Compound & Space group & Theory & Result \\
\hline
monoclinic PdK$_2$F$_4$ & C2/m, monoclinic & r²SCAN & avg. Bader charge (K) 0.90 e; avg. Bader charge (Pd) 1.06 e; avg. Bader charge (F) -0.71 e \\
orthorhombic AuSH & Aem2, orthorhombic & r²SCAN+rVV10 & abs(C$_Q$) for S 14.9 MHz; highest-frequency S NQR line 8.32 MHz \\
LaHf5N4 & C2/m & GGA-PBEsol & atomic volume 14.9 Å³ per atom \\
orthorhombic Be$_2$TaHf$_2$Ge$_2$ & Immm, orthorhombic & r²SCAN & ΔH$_f$ -0.53 eV atom⁻¹ \\